DFT results

C7H6ClNO5 [P-1] by DFT-HSE06 -> calculated least direct gap 3.28 eV, calculated band gap with spin-orbit coupling 3.19 eV